With DFT-r2SCAN, we obtain for In4GaBi in P4/mmm, No. 123 a DOS at the Fermi level (SOC included) of 0.42 per eV per atom.

With r2SCAN+rVV10, we obtain for BiMnSn2Se5 in Cmc2_1, No. 36 a DOS at the Fermi level (SOC included) of 0.33 per eV per atom.